Simulation summary

| compound | symmetry | functional | result |
|---|---|---|---|
| Au9Pd2Sr3 | No. 71 | DFT-r2SCAN | unscreened plasma energy of free electrons 4.07 eV; least unscreened plasma energy over polarisations 3.37 eV; plasmonic quality −ε1/ε2 at 633 nm 0.21; sunlight absorbed by an opaque piece 43 %; daylight through a 10 nm film 35 %; width of hyperbolic range 0.00 eV |
| Ba3Mg7In2 | P2/m | DFT-r2SCAN | elastic constant (C46) 3.7 GPa |
| hexagonal zirconium (0001) on an A15 trichromium silicide (111) substrate | - | r2SCAN+rVV10 | work of separation 4.97 J/m²; shortest distance across 2.61 Å; contact potential 0.262 eV |
| Rb2AsF5 | No. 107 | DFT-PBEsol | shear modulus (Hill average) 7.70 GPa; Young's modulus (Hill average) 20.23 GPa; elastic constant C11 30.17 GPa; elastic constant C12 11.20 GPa; elastic constant C13 12.51 GPa |